First-principles data

| crystal | space group | case | method | remark | b-axis lattice thermal conductivity κ_lat at 300 K with mass substitution on one element (HSE06, phonon BTE) [W/(m K)] | HSE06 phonon thermal conductivity in the c direction at 300 K from the Boltzmann transport equation with the mass of one atomic species changed [W/(m K)] |
|---|---|---|---|---|---|---|
| O8 Ru3 Sr2 | C2/m | temperature: 300, mass of: Sr, mass: 40.1 | Boltzmann equation in the hybrid HSE06, with Sr's mass set to 40.1 | without scattering by spins | 11.22 | 9.51 |